At the GGA-PBE level, ZnHg3Te4 (P-43m, no. 215) shows a mixing enthalpy with respect to F-43m ZnTe and F-43m HgTe of 8.700 meV/atom.